| Crystal | Space group | Functional | Interband ε2 (0.5 eV) | Interband ε2 (0.75 eV) | Interband ε2 (1 eV) | Interband ε2 (1.25 eV) | Interband ε2 (1.5 eV) | Interband ε2 (2 eV) |
|---|---|---|---|---|---|---|---|---|
| La$_{2}$RhAuCd$_{4}$ | Amm2 | r2SCAN | 61 | 32 | 22 | 25 | 20 | 22 |